r2SCAN run on LiNbO3-type ZnSnO3 [R3c] finished: single-axis r.m.s. amplitude of vibration of O at 0 K = 5.4 pm, single-axis r.m.s. amplitude of vibration of O at 300 K = 7.5 pm, single-axis r.m.s. amplitude of vibration of Zn at 0 K = 4.2 pm, single-axis r.m.s. amplitude of vibration of Zn at 300 K = 8.0 pm, single-axis r.m.s. amplitude of vibration of Sn at 0 K = 2.9 pm, single-axis r.m.s. amplitude of vibration of Sn at 300 K = 5.5 pm
r2SCAN run on FeAl3 [P42/mnm] finished: single-axis r.m.s. amplitude of vibration of Al at 0 K = 5.2 pm, single-axis r.m.s. amplitude of vibration of Al at 300 K = 8.2 pm, single-axis r.m.s. amplitude of vibration of Fe at 0 K = 3.6 pm, single-axis r.m.s. amplitude of vibration of Fe at 300 K = 5.7 pm